Simulation summary

We ran r2SCAN meta-GGA on NaTaO₂ (P6̄m2) and found that its volume of the conventional unit cell is 43.56 Å³ and its number of formula units Z is 1.
When MgBeZn₄S₆ (Cm) is calculated with DFT (PBEsol), the volume of the conventional unit cell (24 atoms) is 451.6 Å³ and the volume per atom is 18.82 Å³.